Computed values

tetragonal SrCuF4 (I4_1/a, no. 88) by r2SCAN -> net magnetisation per formula unit 0.00 μ_B
cubic Cu2CoO4 (Fd-3m, no. 227) by r2SCAN+U -> total spin moment 0.99 μB per formula unit